DFT results

In1 P1, p-type carriers by PBEsol on HSE06 bands with spin–orbit coupling => multivalley density of states effective mass (300 K) 0.92 m₀, effective DOS N_eff (T = 300 K) 2.2 ×10¹⁹ per cm³, modelled thermopower at 300 K for a carrier density of 1 × 10¹⁸ cm⁻³ 450 μV K⁻¹, calculated maximum power factor S²σ at T = 300 K 24 μW/(cm K²), ε∞ 9.40, static relative permittivity 12.3